Simulation summary

ordered SrSe₀.₈Te₀.₂(001) slab (I4/m), 12.6 Å thick layer / r²SCAN / surface electron affinity: 2.13 eV